* ScAl5N6 in P-4m2, +1.6% biaxial strain in the (110) plane, other dimensions held: DFT-r2SCAN mean distance to the closest neighbouring atom 1.937 Å, shortest Al–neighbor distance in the first coordination shell 1.921 Å, distance from aluminum to the furthest atom in its first coordination sphere 1.926 Å